Calculated properties

We ran r2SCAN with HSE06 band edges on Ti2Ga3 on BeTe(001) (remark: this method failed its lab check) and found that its Schottky barrier Φ_n is 1.36 eV and its Schottky barrier Φ_p is 1.05 eV. We ran r2SCAN with HSE06 band edges on the interface between NiGe and AlN (10-10) (remark: this method failed its lab check) and found that its Schottky barrier Φ_n is 2.77 eV and its Schottky barrier Φ_p is 2.84 eV. When amorphous Sc0.7Er0.3O1.5 on GaN is calculated with r2SCAN with hybrid band edges (remark: a learned potential made the glass; this method failed a lab check: barrier for electrons; 4f levels left out), the conduction band offset (CBO, barrier for electrons) is 1.65 eV. We ran r2SCAN with HSE06 band edges on the interface between α-FeSi2 and diamond (110) (remark: this method failed its lab check) and found that its Schottky barrier Φ_n is 4.37 eV and its Schottky barrier Φ_p is 0.92 eV. When ZrNi on Si(001) is calculated with r2SCAN with HSE06 band edges (remark: this method failed its lab check), the Schottky barrier Φ_n is 0.42 eV and the Schottky barrier Φ_p is 0.70 eV. We ran r2SCAN with HSE06 band edges on the interface between WSi2 and BeTe (110) (remark: this method failed a lab check: a barrier's change between two contacts on one III–V crystal; this method failed a lab check: a barrier's change between two nitrides or other such compounds on Si or Ge) and found that its Schottky barrier Φ_n is 1.75 eV and its Schottky barrier Φ_p is 0.66 eV. We ran r2SCAN+rVV10 with HSE06 band edges on Pbam Ru5Si3(100) on Pmn21 Cu2MgSiS4(110) (remark: this method failed a lab check: a barrier's change between two metals on one substrate) and found that its Schottky barrier Φ_n is 2.04 eV and its Schottky barrier Φ_p is 1.07 eV. We ran r2SCAN+rVV10 with HSE06 band edges on tetragonal CdGeAs2 (110) covered by B2 LiTl (100) (remark: this method failed a lab check: a barrier's change between two metals on one substrate) and found that its Schottky barrier Φ_n is -0.06 eV and its Schottky barrier Φ_p is 0.51 eV. We ran r2SCAN+rVV10 with HSE06 band edges on Sb(0001) on LaScO3(001) (orthorhombic perovskite structure) and found that its Schottky barrier Φ_n is 3.47 eV. When the interface between ZrIr3 and AlSb (001) is calculated with r2SCAN with HSE06 band edges (remark: this method failed its lab check), the Schottky barrier Φ_n is 0.89 eV and the Schottky barrier Φ_p is 0.68 eV. We ran r2SCAN+rVV10 with HSE06 band edges on orthorhombic BaSiN2 (010) covered by rhombohedral Bi (01-12) (remark: this method failed a lab check: a barrier's change between two metals on one substrate) and found that its Schottky barrier Φ_n is 3.66 eV and its Schottky barrier Φ_p is 0.474 eV. When the interface between ScRe2 and Si (110) is calculated with r2SCAN with HSE06 band edges (remark: this method failed its lab check), the Schottky barrier Φ_n is 0.31 eV and the Schottky barrier Φ_p is 0.81 eV. We ran r2SCAN+rVV10 with HSE06 band edges on PdSe2 monolayer contacted by Pd (100) (remark: this method failed a lab check: a barrier's change between two contacts, against spectra) and found that its Schottky barrier Φ_n is 0.964 eV and its Schottky barrier Φ_p is 1.281 eV. When Cl interstitial at the interface between C49-TiSi2(010) and Si0.5Ge0.5(001) (areal density 1.62 × 10¹⁴ cm⁻²) is calculated with DFT-r2SCAN (remark: the Fermi level reaches a band edge; a lone dopant may differ; an idealized interface; this method failed its lab check), the barrier height for electrons (Φ_B,n) is 0.55 eV and the p-type Schottky barrier height is 0.04 eV. When PdCoO2 on GaN(0001) is calculated with r2SCAN with HSE06 band edges (remark: this method failed its lab check), the Schottky barrier Φ_n is 0.75 eV and the Schottky barrier Φ_p is 2.40 eV. We ran r2SCAN+rVV10 with HSE06 band edges on tetragonal Sr3Ti2O7 (001) covered by tetragonal WSi2 (001) (remark: this method failed a lab check: a barrier's change between two metals on one substrate) and found that its Schottky barrier Φ_n is 0.24 eV and its Schottky barrier Φ_p is 3.22 eV.